Computed values

Compound, Space group, Theory, La 5d contribution to N(E_F) in states per eV per La atom, La 4f contribution to N(E_F) in states per eV per La atom, Pt 5d contribution to N(E_F) in states per eV per Pt atom, Si 3p contribution to N(E_F) in states per eV per Si atom
Pt6La2Si, P-3m1, r2SCAN meta-GGA, 0.27, 0.048, 0.19, 0.40